the La(111)/HfO2(110) (polar orthorhombic hafnia type) interface was studied in r2SCAN+rVV10, where its interfacial distance equals 2.17 Å.
Within r²SCAN, Ga2AuSc2 (P4/mbm) is found to have an E_f of -0.76 eV/atom.
Within r²SCAN, GaZn4Ag3Sr2 (P-4m2) is found to have a bulk modulus of 58 GPa.
When PbRb4P2Se8 (orthorhombic) is measured, the density is 4.39 g/cm³ (X-ray). PbRb4P2Se8 (Ibam) was studied in r2SCAN+rVV10, where its energy above the convex hull equals 0.0 meV/atom, its cohesive energy Ec equals 3.23 eV/atom, its crystal density equals 4.48 g cm⁻³ and its formation energy with SOC equals -0.870 eV/atom.
Within r2SCAN+rVV10, Pd(001) on GeO2(0001) (quartz structure) (remark: this method failed a lab check: a work of adhesion's change between two substrates) is found to have a work of interfacial separation per unit area of 0.53 J/m2, an effective work of adhesion min(W_sep, 2γ_metal) of 0.53 J/m2 and an equilibrium wetting angle θeq of 138 degrees.
Within GGA-PBEsol, Ag4LaSi2 (I4/mmm) is found to have a bulk modulus of 96 GPa.
Within r2SCAN+rVV10, the (011) surface of OsBr4 (Pbca) (ending in Br over Br, OsBr3 and OsBr3, from the bulk band edges) is found to have a surface electron affinity (EA) of 5.96 eV.
Ga2PdMg8 (C2/m) was studied in r²SCAN, where its partial DOS of Pd 4d states at EF per eV and Pd atom equals 0.083, its partial DOS of Ga 4s states at EF per eV and Ga atom equals 0.048 and its partial DOS of Ga 4p states at EF per eV and Ga atom equals 0.54.
Within r²SCAN, Zn8Pd3Ba3 (Immm) is found to have a Re εr at 633 nm wavelength of -7.0 and an imaginary part of the dielectric function at 633 nm of 11.
A rhodium dopant on a ruthenium site (Rh_Ru) in B2 AlRu (Pm-3m) (1 out of 16) was studied in HISS, where its electronic density of states near the Fermi level (within about 0.4 eV) equals 0.492 states/eV per atom.
SnPtS4 (P2/m) (temp. 600 K) was studied in r2SCAN+rVV10, where its frequency ω at which the normalized cumulative κL reaches 50% equals 71 cm-1 and its frequency ω at which the normalized cumulative κL reaches 90% equals 127 cm-1.
Within HSE, HfAu2Te3 (C2/m) is found to have a calculated band gap Eg of 0.81 eV.